Calculated properties

| Compound | Space group | Functional | Product of λ and the phonons' mean square energy [meV²] | Logarithmic mean energy of the phonons that couple in r2SCAN [meV] |
|---|---|---|---|---|
| orthorhombic Pr2Cu2Sn3 intermetallic | Cmcm, orthorhombic | r2SCAN meta-GGA | 45.4 | 10.6 |